a film of hexagonal BN(0001) on As2Se3(010) was studied in r2SCAN+rVV10, where its interfacial work of separation equals 0.293 J/m², its minimum interfacial distance equals 3.21 Å and its interface dipole (ID) equals -0.228 eV.
Within r2SCAN meta-GGA, K2NaV5O14·5H2O (P-1) is found to have a hole mass along an axis tilted 8° from [1−10] of 29 m0.